r2SCAN gives La$_{3}$Th (space group Pm$\bar{3}$m, no. 221) a unit cell volume (Z = 1) of 140.2 Å³. HSE06+D3 gives C6H4F4I2N2 (space group P-1) a cell volume V (18 atoms) of 273.5 Å³ and a volume per atom of 15.20 Å³. r2SCAN gives hexagonal FeGe a unit-cell volume of 88.51 Å³, a number of formula units Z of 3 and a volume per atom of 14.75 Å³. PET-OMat-S (machine-learned potential) predicts that LaSi$_{2}$NbO$_{8}$ (space group I$\bar{4}$m2, no. 119) has a unit cell volume (Z = 2) of 292.7 Å³. rigid-ion Morse (force field) gives Zr$_{2}$TiSiO$_{8}$ (space group Pm, no. 6) (remark: doubtful: it relaxed to a cell whose proportions differ from the given one's by over 8%) a cell volume (Z = 1) of 141.1 Å³ and a volume per atom of 11.76 Å³. r2SCAN predicts that NaZn$_{2}$InS$_{4}$ (space group Cm, no. 8) has a cell volume V (16 atoms) of 360.6 Å³. r2SCAN predicts that Sr$_{5}$Fe$_{6}$O$_{18}$ (space group R3m, no. 160) has a cell volume (hexagonal axes) of 1068 Å³ and a number of formula units Z of 3. PET-MAD-S 1.6 (machine-learned potential) predicts that ZrAuGa (space group P$\bar{6}$m2, no. 187) has a conventional cell volume of 111.5 Å³ and a number of atoms in the cell of 6. LDA predicts that Ag$_{3}$Ge (space group Pm$\bar{3}$m, no. 221) has a conventional cell volume of 65.07 Å³ and a number of formula units Z of 1. LDA predicts that Pb$_{5}$SnS$_{6}$ (space group P4/mmm, no. 123) has a unit cell volume (Z = 1) of 290.7 Å³. LDA predicts that LiHfRhGe (space group F$\bar{4}$3m, no. 216) has a unit cell volume (Z = 4) of 228.3 Å³. SCAN predicts that simple cubic Sb has a unit-cell volume (1 atom) of 29.10 Å³ and a volume per atom of 29.10 Å³. r²SCAN+rVV10 gives Ba$_{4}$Cd$_{2}$Sb$_{3}$P (space group Cm, no. 8) a conventional cell volume of 716.0 Å³ and a number of formula units Z of 2. PBE gives Ru$_{2}$Al$_{9}$ (space group P2$_{1}$/c, no. 14) a unit-cell volume (22 atoms) of 363.0 Å³. vdW-DF-cx gives In4NAs3 (space group Pmm2) a cell volume V (8 atoms) of 201.9 Å³. LDA gives HS (space group Fm$\bar{3}$m, no. 225) a cell volume (Z = 4) of 72.21 Å³. PBEsol predicts that Ruddlesden-Popper Sr$_{2}$SnO$_{4}$ (space group I4/mmm, no. 139) has a unit-cell volume of 207.3 Å³, a number of atoms in the cell of 14 and a volume per atom of 14.81 Å³. r2SCAN gives SrMg$_{2}$InGaN$_{4}$ (space group P4$_{2}$/m, no. 84) a unit-cell volume of 496.8 Å³ and a number of atoms in the cell of 36. r2SCAN gives Ta$_{5}$Mo$_{2}$ (space group I4/mmm, no. 139) a cell volume of 241.5 Å³ and a number of atoms in the cell of 14. PET-OMat-S (machine-learned potential) predicts that La$_{4}$CoIr$_{3}$Ge$_{4}$ (space group I$\bar{4}$2m, no. 121) has a unit-cell volume of 529.1 Å³ and a number of formula units Z of 2. PET-OMAD-S (machine-learned potential) predicts that Li$_{2}$AsCl (space group P$\bar{6}$m2, no. 187) has a conventional cell volume (8 atoms) of 145.4 Å³. SevenNet-0 (machine-learned potential) predicts that Na2SnCSiO7 (space group P21/m) has a unit cell volume (24 atoms) of 331.8 Å³. r2SCAN predicts that TbMgIn (space group P$\bar{6}$2m, no. 189) has a unit-cell volume of 228.7 Å³, a number of formula units Z of 3 and a volume per atom of 25.41 Å³. r2SCAN predicts that ThPt$_{3}$Al$_{2}$ (space group P6/mmm, no. 191) has a unit cell volume (6 atoms) of 107.3 Å³.